{"formula": "Cu3Au-type CrPt3", "case": "(110) biaxial strain, ε = +3%", "xc": "WC", "calculated band gap [eV]": 0.00}